Computed values

Crystal, Symmetry, System, Functional, Remark, Result
In4AlSb5, "I-4m2, tetragonal", -, HSE06, -, formation energy -0.23 eV per atom
WIr2Ga, "P4/mmm, tetragonal", -, PET-OMAD-S (machine-learned potential), -, elastic constant C44 138.3 GPa; Poisson's ratio (Hill average) 0.289; longitudinal speed of sound in a polycrystal 4.872 km/s; transverse speed of sound in a polycrystal 2.653 km/s; elastic Debye temperature 363.3 K
Yb2Tl, "Pnma, orthorhombic", -, r2SCAN, -, interband ε2 (3 eV) 8.3; interband ε2 (5 eV) 4.4
LuBiO2, R-3m, -, r2SCAN, -, mean phonon frequency (Lu) 128 cm-1; mean phonon frequency (Bi) 74 cm-1; mean phonon frequency (O) 378 cm-1
amorphous Sb20Se80, -, -, r2SCAN+rVV10, this method failed its lab check; its conductivities tend to be low, Allen-Feldman thermal conductivity (100 K) 0.132 W/(m K); Allen-Feldman thermal conductivity (150 K) 0.138 W/(m K); Allen-Feldman thermal conductivity (200 K) 0.140 W/(m K); Allen-Feldman thermal conductivity (250 K) 0.141 W/(m K); Allen-Feldman thermal conductivity (400 K) 0.143 W/(m K); Allen-Feldman thermal conductivity (500 K) 0.143 W/(m K)
SnGe4C, "P3m1, trigonal", -, SCAN, -, formation energy 0.55 eV per atom
YbAl2As2O7, "R32, rhombohedral", -, r2SCAN shifted to the HSE06 gap, -, computed onset above band gap 0.01 eV; onset of direct absorption at 10 per μm 2.33 eV; direct absorption at 589 nm 0.00 per μm; efficiency of an ideal solar cell 0.5 μm thick by direct absorption 16.7 %
hexagonal MnCoGe, P63/mmc, "Ga substituting for Co, 1 in 12", r2SCAN, -, density of states within about 0.4 eV of the Fermi level 0.473 states/eV per atom; spin polarisation near the Fermi level -17.77 %; net spin moment of the cell 51.67 μB; largest spin moment on one atom 3.695 μB